Q: What does DFT-r2SCAN give for triclinic Sr4Zr4O11 in No. 1?
A: The hole effective mass at 4° from [1−10] is 0.39 m₀, the hole effective mass at 5° from [110] is 3.8 m₀ and the effective mass of holes at 3° to the c-axis is 7.5 m₀.

Task: estimate the PET-MAD-S 1.6 (machine-learned potential) result for tetragonal TaSiP in No. 129.
Answer: bulk modulus B 173 GPa

Q: What does DFT-r2SCAN give for tetragonal PtSe in No. 131?
A: The E_form is -0.38 eV per atom.

Q: What does DFT-r2SCAN give for trigonal Nb3VC2As2 in No. 156?
A: The bulk modulus B is 214 GPa.

Task: estimate the r2SCAN with HSE06 band edges result for a Na(Zn) center in rhombohedral indium gallium zinc oxide in No. 160 (remark: further charges may be stable).
Answer: ZPL position for electron capture by a center of charge 0 2.14 eV, mean phonon energy of the q → q − 1 electron-capture transition with q = 0 55 meV and peak emission energy Eem for electron capture at charge 0 (if radiative) 1.52 eV

Q: What does r2SCAN+rVV10 with HSE06 band edges give for Cs2PtC2(10-10) [P-3m1] covered by Na2O(111) [Fm-3m]?
A: The valence band discontinuity ΔEv (positive if higher in Na2O) is -1.22 eV and the conduction band discontinuity ΔEc (positive if higher in Na2O) is 0.856 eV.

Q: What does DFT-r2SCAN give for tetragonal Ba2Au3In4Ge in No. 115?
A: The bulk resistivity times mean free path along the axis where the product is largest is 48.6 ×10⁻¹⁶ Ω m².

Task: estimate the r2SCAN+U+rVV10 result for trigonal CaMnSnBr6 in No. 163.
Answer: E_hull 37 meV per atom, crystallographic density Dx 4.14 g/cm^3 and ΔEf with SOC -1.419 eV per atom

Q: What does DFT-r2SCAN give for monoclinic CaMoN3 in No. 12 (remark: without LO-TO splitting)?
A: The top zone-centre optical mode is 991 cm-1.

Q: What does r2SCAN+rVV10 give for trigonal NiTiTe2 in No. 156?
A: The crystallographic density Dx is 6.88 g/cm^3, the cohesive energy per atom is 4.23 eV per atom and the N(EF) is 0.188 per eV per atom.

Task: estimate the mBEEF result for Ni substituting for Co in La5Co2Te in Fmmm (1 in 8) (remark: doubtful: it includes the strain energy of another functional's geometry).
Answer: substitution energy E_sub -0.96 eV

Q: What does PBEsol+DMFT at 600 K with a fixed double counting, paramagnetic give for monoclinic TaNb3V2Se16S2 in No. 6 (double counting: fixed, bands: pbesol, kelvin: 600)?
A: The calculated paramagnetic-phase band gap from dynamical mean-field theory is 0.0 eV, the mass renormalisation factor within DMFT is 2.13, the DMFT Sommerfeld coefficient Cel/T per formula unit is 46.2 mJ/(mol K²), the largest screened local moment along one axis from paramagnetic DMFT is 1.01 μ_B and the maximum root-mean-square z component of the instantaneous local moment in DMFT is 1.96 μ_B.

Q: What does DFT-r2SCAN give for the (20-1) surface of Dy2PdGa3 in Cm?
A: The γ_surf is 1.07 J/m².

Task: estimate the DFT-PBEsol result for monoclinic MgBe2S3 in No. 9.
Answer: E_form -1.15 eV per atom

Task: estimate the DFT-HSE06 result for the (111) surface of half-Heusler YPdSb in F-43m (ending in Y over Pd, from the bulk band edges).
Answer: surface ionization potential (IP) 3.20 eV

Task: estimate the MACE-MPA-0 (machine-learned potential) result for tetragonal TiW5Sb2 in No. 115.
Answer: E_form 0.30 eV per atom

Q: What does r2SCAN+rVV10 give for Rb2ReI2Cl4 in C2/m?
A: The E_form is -1.37 eV per atom.

Q: What does r2SCAN+U give for O 1s core electrons in monoclinic manganese metasilicate in No. 14?
A: The VBM-referenced binding energy (BE) is 530.50 eV.

Q: What does r2SCAN+rVV10 give for orthorhombic RbCuCdS2 in No. 67?
A: The shortest Cu–S bond length is 2.14 angstrom, the shortest Cd–S bond length is 2.59 angstrom and the shortest Rb–S bond length is 3.35 angstrom.

Q: What does DFT-r2SCAN give for hexagonal SrNi4B in No. 191?
A: The EFG tensor eigenvalue Vzz for B is -0.42 ×10²¹ V/m², the ηQ(B) is 0.00, the magnitude of the B quadrupole coupling constant is 0.414 MHz and the highest B NQR frequency is 0.207 MHz.

Task: estimate the r2SCAN+U result for rhombohedral Mg2MnSnO6 in No. 146.
Answer: rms displacement of O along c at 298 K 0.070 angstrom and rms displacement of O perpendicular to c at 298 K 0.066 angstrom

Task: estimate the CHGNet 0.3.0 (machine-learned potential) result for tetragonal Mg3SnS4 in No. 123 ([100], [001] shear strain component = +5.4%).
Answer: lowest q = 0 optical phonon frequency ν_opt (minus sign if imaginary) -40.54 cm-1

Task: estimate the r2SCAN+U+rVV10 shifted to the HSE06 gap result for monoclinic CsTiI3 in No. 15.
Answer: calculated blueshift of the absorption onset from the bandgap 0.19 eV, optical absorption edge at 10 μm⁻¹ (direct transitions only) 4.02 eV, coefficient of direct absorption for 589 nm light 0.00 per μm and η_max of an ideal 0.5 μm thick solar cell (direct transitions only) 4.0 %

Q: What does DFT-r2SCAN give for trigonal Ca2TeCl2(11-20) in No. 164 (thickness t = 9.0 Å)?
A: The mean distance to the closest neighbouring atom is 2.790 angstrom, the slab thickness between the outermost nuclei is 7.007 angstrom and the min. internuclear distance is 2.646 angstrom.

Q: What does r2SCAN+U give for monoclinic K2NiZr2F12·6H2O in No. 14?
A: The second-order elastic constant C11 is 34.2 GPa, the second-order elastic constant C12 is 21.3 GPa, the second-order elastic constant C13 is 21.5 GPa, the second-order elastic constant C22 is 58.5 GPa, the second-order elastic constant C23 is 20.0 GPa and the second-order elastic constant C33 is 54.1 GPa.

Q: What does DFT-r2SCAN give for tetragonal Sr5Al2Bi in No. 140?
A: The occupation n_3p per Al atom is 3.2, the occupied Al 3p band center relative to the Fermi level is -1.09 eV, the occupation n_6s per Bi atom is 1.9, the occupied Bi 6s band center relative to the Fermi level is -10.62 eV, the occupation n_6p per Bi atom is 4.9 and the occupied Bi 6p band center relative to the Fermi level is -2.14 eV.

Q: What does DFT-r2SCAN give for tetragonal ordered In0.25Ga0.75P0.5Sb0.5 in No. 115?
A: The harmonic mean of the directional hole effective masses is 0.095 m₀.

Q: What does DFT-r2SCAN give for hexagonal Ta2MnFe3(0001) in No. 194?
A: The γ_surf is 2.76 J/m².

Q: What does r2SCAN with HSE06's shift give for amorphous Si21Ge17Te62 (remark: a learned potential made the glass)?
A: The n (λ = 1550 nm) is 3.737.

Task: estimate the DFT-r2SCAN result for SmNbO4 in C2/c (at 300 K).
Answer: κL ∥ a (within one 100 nm grain) 3.4 W/(m K), lattice thermal conductivity along the b axis within a single 100 nm grain 2.7 W/(m K) and intragranular κ_lat along the c axis (grain size 100 nm) 3.7 W/(m K)

Q: What does the study of doping limits (r2SCAN+rVV10, against HSE06's band edges) give for NASICON-type PbTi4(PO4)6?
A: The n-type pinning energy below the CBM is 0.37 eV.

Q: What does HSE06 with spin–orbit coupling give for tetragonal Ag2AuAsS4 in No. 82?
A: The thermopower S (undoped, a direction, 600 K) is -504 uV/K, the thermopower S (undoped, a direction, 900 K) is -328 uV/K, the thermopower S (undoped, c direction, 600 K) is -506 uV/K and the thermopower S (undoped, c direction, 900 K) is -341 uV/K.